1. Hf-Ta-In compound HfTaIn4 (space group No. 123): MACE-MPA-0 (machine-learned potential) unit cell volume (Z = 1) 134.7 Å³, volume per atom 22.45 Å³
2. hafnium zirconium titanium sulfide (HfZrTi2S8) (space group No. 10): optB88-vdW volume of the unit cell 251.4 Å³, number of formula units Z 1
3. lanthanum tantalum oxide (La3TaO7) (space group No. 20): r²SCAN conventional cell volume (44 atoms) 670.4 Å³
4. Al2SiO4(OH)2 (space group Pnma): r²SCAN+D4 volume of the conventional unit cell (Z = 4) 353.8 Å³
5. ZrBi (space group Cmcm): r²SCAN volume of the unit cell 609.4 Å³, number of atoms in the cell 24, volume per atom 25.39 Å³
6. sodium aluminum nickel oxide (Na2AlNiO4) (space group No. 10): MACE-MPA-0 (machine-learned potential) (remark: not the ground state) unit cell volume 80.53 Å³, number of formula units Z 1, volume per atom 10.07 Å³
7. Ti-Al compound TiAl (space group No. 166): LDA unit-cell volume (hexagonal axes, 6 atoms) 95.16 Å³, volume per atom 15.86 Å³
8. AgBF4 (space group No. 63): GGA-PBEsol unit cell volume (24 atoms) 324.0 Å³